compound	space group	functional	energy above the convex hull [meV atom⁻¹]	mass density [g cm⁻³]	E_form (SOC) [eV atom⁻¹]
rhombohedral MnReF₆	R3̄, #148	r2SCAN+U	0.0	5.20	-2.584